rock-salt AlN was studied in PBE, where its unit cell volume (Z = 4) equals 67.86 Å³.
Within WC, K3Ta2BiO9 in P-3m1 is found to have a unit cell volume (15 atoms) of 200.7 Å³.